Simulation summary

compound & space group & system & functional & Seebeck coefficient at 600 K and an electron concentration of 10¹⁹ cm⁻³ (scattering rate proportional to the DOS) [μV/K] & thermopower at 600 K for 10¹⁹ cm⁻³ hole doping with a scattering rate proportional to the density of states [μV/K] \\
\hline
FeSi2 & Cmce & temperature: 600, doping: 19 & scattering in proportion to the density of states in r2SCAN with spin-orbit coupling & -587 & 258 \\